| Compound | Symmetry | Method | Remark | Result |
|---|---|---|---|---|
| tetragonal lanthanum copper oxysulfide (LaCuOS) | P4/nmm, no. 129 | r²SCAN | - | unit cell volume 134.9 Å³; number of atoms in the cell 8 |
| orthorhombic VCo5 | Cmmm, no. 65 | PBEsol | doubtful | volume of the unit cell (Z = 2) 125.9 Å³ |